DFT results

o-Fe7C3 (space group Pnma, orthorhombic)
functional: r2SCANh
remark: perhaps far from converged in the k-mesh
aggregate shear modulus: 69.5 GPa
polycrystalline Young's modulus E: 189 GPa
isotropic Poisson ratio ν: 0.359
elastic constant C11: 301 GPa
elastic constant C12: 187 GPa
elastic constant C13: 180 GPa

Sr2MgZn3 (space group Imm2)
functional: DFT-r2SCAN
elastic modulus c11: 41.4 GPa
elastic modulus c12: 26.0 GPa
elastic modulus c13: 28.8 GPa
elastic modulus c22: 43.9 GPa
elastic modulus c23: 29.7 GPa
elastic modulus c33: 52.7 GPa

Zn3SeS2 (space group Cc, monoclinic), (010)-oriented surface, top layer Zn2SeS, then Zn2S2
functional: DFT-r2SCAN
surface energy per unit area: 0.5 J/m²

TaNb3Co4Ge4 (space group P-43m)
functional: DFT (LDA)
ΔEf: -0.6 eV atom⁻¹